{"compound": "Bi24V2O41", "space_group": "P222", "method": "r²SCAN", "formation energy relative to the convex hull [meV/atom]": 0.0, "cohesive energy of the solid [eV per atom]": 4.14, "ρ_calc [g/cc]": 8.81, "ΔHf (incl. SOC) [eV per atom]": -1.293}
{"compound": "KAg2CeCl8", "space_group": "P-1", "method": "r2SCAN+rVV10", "formation energy relative to the convex hull [meV/atom]": 74, "cohesive energy of the solid [eV per atom]": 3.39, "ρ_calc [g/cc]": 3.44}
{"compound": "fergusonite-type NdTaO4", "method": "r²SCAN", "remark": "4f levels left out", "formation energy relative to the convex hull [meV/atom]": 0.0, "ρ_calc [g/cc]": 8.11, "ΔHf (incl. SOC) [eV per atom]": -3.479}
{"compound": "LiMnSc4S8", "space_group": "Cm", "method": "r²SCAN", "formation energy relative to the convex hull [meV/atom]": 81, "cohesive energy of the solid [eV per atom]": 5.02, "ρ_calc [g/cc]": 2.78}